At the PBEsol+SOC level, the (110) surface of FeCoPt (space group I4mm) (film thickness 3.8 Å) shows a total magnetic moment per atom of 1.76 μB per atom.
According to HSE06 + SOC, holes in Mg(H2PO4)2·2H2O (space group P21/c) (remark: The holes are so heavy that they may hop rather than move in bands, which the calculation assumes) has a thermoelectric power (TEP) at 600 K with doping of 1e+18 per cubic centimetre of 827 uV/K, a thermoelectric power (TEP) at 600 K with doping of 1e+19 per cubic centimetre of 629 uV/K, a thermoelectric power (TEP) at 600 K with doping of 1e+20 per cubic centimetre of 430 uV/K and a thermoelectric power (TEP) at 600 K with doping of 1e+21 per cubic centimetre of 229 uV/K.
At the r2SCAN level, the 119Sn Mössbauer parameters of Sr6Sn2Ge (space group P-62m) shows a Sn Mössbauer isomer shift with respect to CaSnO3 or SnO2 of 1.84 mm/s, a nuclear quadrupole splitting of Sn of -0.31 mm/s, a zz component of the Sn electric-field-gradient tensor in its principal axis system of 3.72 ×10²¹ V/m² and an asymmetry parameter of the electric field gradient at Sn of 0.00.
According to HISS+SOC, ordered PbSn2S1.5Se1.5 (space group P-3m1) has a calculated gap between the highest occupied and lowest unoccupied levels of 0.186 eV.
According to r2SCAN, Li7NbO6 (space group R3) has a depth of the electron polaron state below the conduction band minimum of 1.93 eV, an energy gain on self-trapping of an excess electron of 0.83 eV and a self-trapping energy of a metal- or metalloid-centered electron polaron of 0.83 eV.
At the r2SCAN level, MgTiPd4Zn2 (space group P4/mmm) shows an interband contribution to ε2 at 3 eV of 14 and an interband contribution to ε2 at 5 eV of 5.5.
According to r2SCAN, Mn2FeCo (space group F-43m) has an average Bader volume of Mn of 12.1 Å^3, an average Bader volume of Fe of 12.8 Å^3 and an average Bader volume of Co of 13.5 Å^3.
According to r2SCAN+rVV10, AgAuCl4 (space group C2/c) has an average self-force constant of Ag of 36 N/m, an average self-force constant of Au of 294 N/m and an average self-force constant of Cl of 95 N/m.
At the r2SCAN level, the (001) surface of Ag2HgGeTe2S2 (space group C2) shows a surface formation energy of 0.26 J m⁻².
At the r2SCAN level, Ba2Ir3InSn4 (space group P-4m2) shows an interband contribution to ε2 at 0.5 eV of 59, an interband contribution to ε2 at 0.75 eV of 38, an interband contribution to ε2 at 1 eV of 28, an interband contribution to ε2 at 1.25 eV of 24, an interband contribution to ε2 at 1.5 eV of 21 and an interband contribution to ε2 at 2 eV of 15.
At the r2SCAN with HSE06 band edges level, a vacancy on the bromine sublattice (V_{Br}) in Li2MgBr4 (space group Cmmm) (at (x, y, z) = (0.26, 0, 0), Wyckoff 4g) shows a spectral width of the emission at T = 300 K (h⁺ capture, initial q = 0) of 0.69 eV.
At the ensemble Monte Carlo (on r2SCAN's valleys corrected by HSE06) level, ZnAlAsS (space group I212121) (bands: hse06, direction: fastest, kelvin: 300, field: 100, length: 50) shows a peak drift velocity vp of electrons of 1.533 10⁷ cm/s, an electric field to reach 90% of the maximum electron drift velocity of 55 kV/cm, a field strength at which the electron drift velocity vd peaks of 78 kV/cm, a relative decrease in electron velocity between the peak-velocity field and twice that field of 24 %, an electron drift velocity under an applied field of 100 kV/cm of 1.46 10⁷ cm/s and an ensemble-averaged electron energy at a field strength of 100 kV/cm of 0.382 eV.
At the r2SCAN level, Bi2GeO5 (space group Cm) (remark: signs depend on the cell's orientation) shows a SHG coefficient d33 of 7.70 pm/V, a SHG coefficient d11 of 6.98 pm/V, a SHG coefficient d31 of -2.54 pm/V, a SHG coefficient d13 of -1.61 pm/V, a SHG coefficient d32 of -1.14 pm/V and a SHG coefficient d12 of -0.46 pm/V.
At the r2SCAN level, Sr6YAl(BO3)6 (space group R-3) (T = 300 K) shows an a-axis lattice thermal conductivity of 2.4 W m⁻¹ K⁻¹, a κph ∥ b of 2.4 W m⁻¹ K⁻¹ and a LTC along the c-axis of 2.6 W m⁻¹ K⁻¹.
At the r2SCAN+rVV10 level, P21/m HfTe3(10-1) on F-43m SiC(110), fit 2 shows a shortest distance across the interface of 2.20 Å and a dipole-induced potential shift at the interface of -0.355 eV.
According to r2SCAN+rVV10 shifted to the HSE06 gap, RbK3Na2Br6 (space group C2/m) has a direct-transition absorption onset at α = 1 × 10⁴ cm⁻¹ of 5.47 eV, a calculated blueshift of the absorption onset from the bandgap of 0.02 eV, a direct-transition absorption onset at α = 10 × 10⁴ cm⁻¹ of 6.21 eV, a direct-transition absorption coefficient α(589 nm) of 0.00 per μm and an ideal solar cell efficiency for a 0.5 μm thick absorber with direct absorption only of 0.0 %.